{"compound": "CaPtCuGe2", "space_group": "I-4m2", "method": "r2SCAN meta-GGA", "reflectance at 450 nm [%]": 39, "reflectance at 550 nm [%]": 39, "reflectance at 633 nm [%]": 49, "reflectance at 650 nm [%]": 50}
{"compound": "Pd4Ga3", "space_group": "R-3", "method": "r2SCAN meta-GGA", "shear modulus of elasticity [GPa]": 25.8, "Young modulus [GPa]": 73.2, "transverse contraction ratio": 0.42, "volumetric mass density [g cm⁻³]": 10.1, "bulk modulus (K) [GPa]": 149, "universal anisotropy index (5G_V/GR + KV/KR − 6)": 15}
{"compound": "TlHgCdCl5", "space_group": "C2/c", "method": "r2SCAN+rVV10", "avg. Bader charge (Tl) [e]": 0.78, "avg. Bader charge (Hg) [e]": 0.90, "avg. Bader charge (Cd) [e]": 1.24, "avg. Bader charge (Cl) [e]": -0.58}
{"compound": "YNi4Zn", "space_group": "Cmmm", "method": "r2SCAN meta-GGA", "interband contribution to ε2 at 3 eV": 10, "interband contribution to ε2 at 5 eV": 6.2}